First-principles data

[r2SCAN+D3] erbium [P6₃/mmc, hexagonal]: G_iso = 32.7 GPa, isotropic modulus of elasticity E = 79.1 GPa, Poisson coefficient ν in the isotropic approximation = 0.210, stiffness matrix element C11 = 92.4 GPa, stiffness matrix element C12 = 31.6 GPa, stiffness matrix element C13 = 17.5 GPa [experimental value: shear modulus = 29.62 GPa (298 K, average of experimental values), Young's modulus = 73 GPa, Poisson's ratio = 0.238 (hcp), C11 = 84.1 GPa (hexagonal, single crystal, 298 K), C12 = 30.5 GPa (hcp, single crystal, 298 K), C13 = 22.22 GPa (hcp, 300 K)]
[r2SCAN+rVV10 with HSE06 band edges] 1L-SnS/TiSe₂ (remark: this method failed a lab check: a barrier's change between two contacts, against spectra): electron injection barrier = 1.855 eV, hole injection barrier = 0.283 eV
[r2SCAN+rVV10] C₇H₁₂AgBrN₂O₇S [P-1, triclinic]: shortest O–H bond length = 0.97 Å, shortest N–H bond length = 1.02 Å, shortest C–H bond length = 1.08 Å, shortest C–O bond length = 1.26 Å, smallest carbon–carbon separation d_min = 1.38 Å, shortest O–S bond length = 1.46 Å
[DD-RSH-CAM] Ca3SeS2 [P-3m1], Se vacancy (remark: further charges may be stable): ε(2+/+) − E_v = 1.98 eV, E_c − ε(2+/+) = 1.86 eV, ε(+/0) − E_v = 2.99 eV, E_c − ε(+/0) = 0.85 eV
[r2SCAN+U+rVV10] nickel tantalum fluoride (NiTa₂F₁₂) [P-1, triclinic]: B_0 = 26 GPa
[r2SCAN+U+rVV10] iron(II) hydrazinium sulfate [P-1, triclinic]: specific heat c_v at 298 K = 0.896 J/(g K)
[HSE06 + SOC] Al₂GeS [I-42d, tetragonal], n-type carriers: Seebeck coefficient at 600 K and a carrier concentration of 1e+18 cm⁻³ = -524 uV/K, Seebeck coefficient at 600 K and a carrier concentration of 1e+19 cm⁻³ = -329 uV/K, Seebeck coefficient at 600 K and a carrier concentration of 1e+20 cm⁻³ = -157 uV/K, Seebeck coefficient at 600 K and a carrier concentration of 1e+21 cm⁻³ = -51 uV/K
[DFT-r2SCAN] cubic sodium molybdate, calculated at 300 K: lattice thermal conductivity = 2.8 W/mK, κ_L (isotopically pure) = 2.8 W/mK, polycrystalline lattice thermal conductivity (100 nm grain size) = 2.3 W/mK, lattice heat diffusivity = 1.1 mm²/s, constant-volume heat capacity = 2.43 MJ/(m³ K), heat-capacity-weighted mean anharmonic linewidth relative to frequency (%) = 2.9
[r2SCAN, against HSE06's band edges] AlBaBO₄ [Cm, monoclinic], substitutional Co impurity at the Al site (Co_Al): donor level below the CBM = 4.39 eV, acceptor ionisation energy (E_A − E_V) = 2.96 eV, deepest defect level measured from the nearest band edge = 2.96 eV
[DFT-r2SCAN] HfZrCu₆ intermetallic [R-3, rhombohedral]: interband ε_2 at 0.5 eV = 32, interband ε_2 at 0.75 eV = 18, interband ε_2 at 1 eV = 23, interband ε_2 at 1.25 eV = 23, interband ε_2 at 1.5 eV = 22, interband ε_2 at 2 eV = 21
[r2SCAN+rVV10] C₆H₄BrNO₃ [P2₁/c, monoclinic]: shortest C–H bond length = 1.08 Å, shortest O–N bond length = 1.24 Å, smallest carbon–carbon separation d_min = 1.35 Å, shortest C–O bond length = 1.35 Å, shortest C–Br bond length = 1.84 Å
[r2SCAN and PBEsol+U] manganese hafnium sulfide (Mn₂Hf₃S₈) [C2/m, monoclinic]: maximum polar-mode LO frequency ω_LO = 367 cm⁻¹
[MS0] C₂H₆Hg₂O₆S₂ [C2/c, monoclinic], under 3 GPa (remark: doubtful): directional harmonic mean hole mass ⟨1/m_h*⟩⁻¹ = 1.750 m0
[DFT-r2SCAN] HfAg₃ intermetallic [P4/nmm, tetragonal]: B_0 = 103 GPa
[r2SCAN and HSE06] bismuth oxide (Bi₁₃O₂₀) [I23, cubic]: elastic constant C11 = 123 GPa, elastic constant C12 = 25.2 GPa, elastic constant C44 = 25.5 GPa
[vdW-DF3-opt1] NiPdCu₄Zn₆ intermetallic [I4/mmm, tetragonal]: computed energy gap = 0.00 eV
[r2SCAN with HSE06 band edges] KIO4 [I41/a], interstitial H, in equilibrium with the phases into which the crystal would decompose: midgap formation energy = 0.65 eV
[HISS] silver vanadium telluride (Ag₃VTe₄) [P-43m, cubic], (110) biaxial strain, ε = +1% (remark: doubtful: the k-points may have missed a band edge, or a crossing of bands): computed energy gap = 1.49 eV
[DFT-r2SCAN] zinc selenate [Cmcm, orthorhombic]: electron effective mass for density of states calculations = 0.39 m0, conduction-band effective DOS at room temperature = 6.2e+18 per cm³, energy of the next conduction band above the lowest one = 1.87 eV, hole effective mass m_p* = 2.1 m0, hole DOS effective mass = 3.1 m0, effective density of states in the valence band at room temperature = 1.4e+20 per cm³
[r2SCAN+rVV10 with HSE06 band edges] LaBi3Se6 [P21/m], Sn on Bi's site, site 2e at 0.6 0.25 0.15, in the growth that favours it most: formation energy E_f of the defect with charge +1 for a Fermi level at the top of the valence band = -0.06 eV, formation energy E_f of the defect with charge 0 for a Fermi level at the top of the valence band = 0.53 eV, formation energy E_f of the defect with charge -1 for a Fermi level at the top of the valence band = 1.17 eV
[DFT-r2SCAN] β-caesium sulfate: modulus of elasticity in shear = 12.8 GPa, Young's modulus E = 33.2 GPa, Poisson ratio = 0.29, density ρ = 4.23 g/cm3, bulk modulus = 26.9 GPa, universal elastic anisotropy index = 0.05 [experimental value: density = 4.24 g/cm³ (orthorhombic, 293 K), bulk modulus = 28.4 GPa]
[DFT-r2SCAN] Pt₃CuGa intermetallic [C2/c, monoclinic]: reflectance at 450 nm = 50 %, reflectance at 550 nm = 57 %, reflectance at 633 nm = 62 %, reflectance at 650 nm = 63 %
[r2SCAN+rVV10] NpNdO₂I₂ [P4mm, tetragonal]: formation energy = -2.82 eV atom⁻¹
[py-sc-fermi, on r2SCAN's energies with HSE06's band edges] barium zirconium oxide (Ba₃Zr₂O₇) [I4/mmm, tetragonal]: E_F − E_V at 700 K = 1.20 eV, log₁₀ of the hole density p (cm⁻³) at 700 K = 12.6
[DFT-r2SCAN] hafnium copper germanide (HfCuGe) [Pnma, orthorhombic]: unsigned quadrupole coupling constant (QCC) of Cu = 7.98 MHz, highest Cu NQR frequency = 4.27 MHz, V_zz(Ge) = 7.54 ×10²¹ V/m², asymmetry parameter of the electric field gradient at Ge = 0.22, unsigned quadrupole coupling constant (QCC) of Ge = 35.8 MHz, highest Ge NQR frequency = 5.94 MHz
[r2SCAN + SOC] triiron aluminide [I4/mmm, tetragonal]: MAE per unit volume = 1.95 MJ/m³, magnetocrystalline anisotropy energy = 0.20 meV per magnetic atom, anisotropy field = 2.8 T, magnetic hardness parameter √(K/(μ₀M_s²)) = 0.88, theoretical (BH)_max = 626 kJ/m³, magnetization due to electron spin = 1.77 T [experimental value: Fe3Al (Fe3Al-type ordered, Fm-3m): magnetic anisotropy constant = -0.008 MJ/m³ (298 K, K1, annealed, ordered); Fe3Al (Fm-3m): saturation magnetisation = 1.1 T (293 K)]
[LAK] SrTiF6 [Fm-3m] (remark: doubtful: it includes the strain energy of another functional's geometry): formation energy = -3.99 eV atom⁻¹
[DFT-r2SCAN] barium scandium iridium oxide (Ba₂ScIrO₆) [Fm-3m, cubic]: 1D u_rms(Ba) at 298 K = 0.074 Å, 1D u_rms(Sc) at 298 K = 0.062 Å, 1D u_rms(Ir) at 298 K = 0.048 Å, 1D u_rms(O) at 298 K = 0.080 Å
[DFT-r2SCAN] Ag6InGa12 [R-3m]: smallest gallium–gallium separation d_min = 2.69 Å, shortest Ag–Ga bond length = 2.73 Å, shortest In–Ga bond length = 2.78 Å
[r2SCAN+rVV10] silver tin telluride (Ag₄Sn₂Te₅) [R-3m, rhombohedral]: D(E_F) = 0.47 per eV per atom
[DFT-r2SCAN] Ba3TiO5 [I4/mcm], (100) surface, ending in Ba over 2 O, from the bulk band edges: surface ionisation energy = 2.06 eV
[DFT-r2SCAN] titanium copper silicide (TiCuSi) [P-62m, hexagonal]: V_zz(Ti) = -1.42 ×10²¹ V/m², asymmetry parameter of the electric field gradient at Ti = 0.40, unsigned quadrupole coupling constant (QCC) of Ti = 8.51 MHz, highest Ti NQR frequency = 1.79 MHz, V_zz(Cu) = -0.31 ×10²¹ V/m², asymmetry parameter of the electric field gradient at Cu = 0.29